| Compound | Space group | Case | Method | Remark | Result |
|---|---|---|---|---|---|
| CsCa(N3)3·H2O | P-1 | - | r2SCAN with HSE06 band edges | only lower bounds | p-type Fermi-level pinning energy relative to the valence band maximum 2.99 eV; depth of the n-type pinning level below E_C 2.09 eV |
| GaAs0.5625Sb0.4375/In0.1875Ga0.8125As on In0.1875Ga0.8125As(001) | - | - | HSE06 + SOC | - | electron barrier from the first layer into the second layer -0.331 eV; hole barrier from the first layer into the second layer 0.484 eV; computed band gap of the first layer 0.828 eV; computed band gap of the second layer 0.981 eV |
| Zn2SnGeAs4 | I-4 | (110) surface, ending in ZnSnAs2 over As, from the bulk band edges | HSE06 | - | surface electron affinity 4.3 eV |
| Y5InTe4 | Immm, No. 71 | - | r2SCAN+rVV10 | - | bulk modulus B 63 GPa |
| C5H6N2O4 | P-1 | - | r2SCAN+rVV10 | - | N 2p electron count per atom (filled states) 3.4; occupied N 2p band center relative to the valence band maximum -6.13 eV |
| K2Cd(SeO4)2·2H2O | P-1, No. 2 | - | r²SCAN | - | energy offset between the first and second valence bands 0.01 eV |
| GaAl2VO6 | R3 | - | r2SCAN+U | - | O c-axis RMS displacement at 298 K 0.067 Å; root-mean-square displacement of oxygen perpendicular to the c axis at 298 K 0.061 Å |
| MgZr3Co4 | R-3m, No. 166 | - | r²SCAN | - | reflectance (λ = 450 nm) 52 %; reflectance (λ = 550 nm) 50 %; reflectance (λ = 633 nm) 50 %; reflectance (λ = 650 nm) 51 % |
| Hg2SnS | P21/m | - | r2SCAN+rVV10 | - | bare plasma frequency ω_pl 2.93 eV; √⟨v_F²⟩ 8.03 ×10⁵ m/s; bulk resistivity × electron mean free path 48.9 ×10⁻¹⁶ Ω m²; smallest principal plasma frequency 2.02 eV; Drude plasma energy (maximum over directions) 3.47 eV; ρλ along the most favorable axis 37.8 ×10⁻¹⁶ Ω m² |
| NaCuHgSnSSe3 | P1, No. 1 | - | r²SCAN | - | cell parameter a 5.969 Å; b-axis length 6.039 Å; unit-cell edge length c 7.193 Å; crystallographic density D_x 5.292 g/cm³; average nearest-neighbor distance 2.444 Å |
| Y2GaAlN4 | C2/m, No. 12 | +1% uniaxial strain along [010], other dimensions held | MS2 | - | computed band gap 1.4 eV |
| Sc12Pd6Bi | Im-3 | - | r²SCAN | - | EFG tensor eigenvalue V_zz for Sc -2.00 ×10²¹ V/m²; Sc quadrupolar asymmetry parameter η_Q 0.66; magnitude of the Sc quadrupole coupling constant 10.6 MHz; highest-frequency Sc NQR line 2.17 MHz; EFG tensor eigenvalue V_zz for Pd -18.9 ×10²¹ V/m²; Pd quadrupolar asymmetry parameter η_Q 0.83 |
| BaSrPt2Pb6 | Amm2, No. 38 | on the lattice of BaSrPt2Sn6 | HSEsol | - | electronic density of states near the Fermi level (within about 0.2 eV) 0.334 states/eV per atom |
| MgIn2GeN4 | I-42m, No. 121 | - | HSE06 | - | crystallographic density D_x 5.877 g/cm³; average nearest-neighbor distance 1.972 Å; cell parameter a 4.831 Å; unit-cell edge length c 9.264 Å; average Ge-site bond length (4 nearest neighbors) 1.875 Å |
| In4S2Se3Te | - | neutral antisite Te on the S sublattice (site 1 of 2) in a sheet, 20-atom cell | HISS+SOC | doubtful | electron affinity 5.3 eV |
| Sr3BN3 | P4/mmm, No. 123 | Co at the Sr position, site 1a at 0 0 0, in the growth that favours it most | r2SCAN with HSE06 band edges | - | formation energy ΔE_f with the Fermi level at the center of the bandgap 2.32 eV |
| BiFe0.125Al0.875O3 | R3c, No. 161 | random-alloy phase | r2SCAN+U | - | mean nearest-neighbour Fe–O distance 2.01 Å; mean nearest-neighbour Al–O distance 1.93 Å |
| GaAl16As15S48 | Cm, No. 8 | - | optB86b-vdW | - | crystallographic density D_x 3.03 g/cm³; energy above the lowest-energy combination of other phases 54 meV/atom |
| ZrTa6C3S6 | C2/m, No. 12 | - | HSE06 | - | computed band gap in the presence of spin-orbit coupling 0.00 eV |
| Sr2Au3Al4Sb | P-4m2, No. 115 | - | r²SCAN | - | density of states at the Fermi level with spin-orbit coupling 0.41 per eV per atom |
| CsScCl3 | P63/mmc, No. 194 | - | r2SCAN+rVV10 | - | ρλ along the worst axis 134 ×10⁻¹⁶ Ω m²; current spin polarisation P 23 % |
| hexagonal Laves phase FeBe2 | - | - | r²SCAN | - | mean E_vac for a set of vacancies 2.17 eV |
| HfMnPt2 | P4/mmm, No. 123 | - | r²SCAN | - | Hf quadrupolar asymmetry parameter η_Q 0.00 |
| Cd3ZnTe4 | P63mc, No. 186 | - | r2SCAN+rVV10 | - | crystallographic density D_x 5.76 g/cm³; energy above the lowest-energy combination of other phases 8 meV/atom; cohesive energy E_c 2.47 eV/atom |